DFT results

Calculations on AlAgTa [#129] with HSE06 yield a calculated E_gap of 0.0 eV.

Calculations on CuFeSe2 [P-42m] (at 300 K) with r2SCAN yield a phonon frequency at which cumulative κ_lat reaches 50% of the total of 28 cm⁻¹ and a phonon frequency at which cumulative κ_lat reaches 90% of the total of 57 cm⁻¹.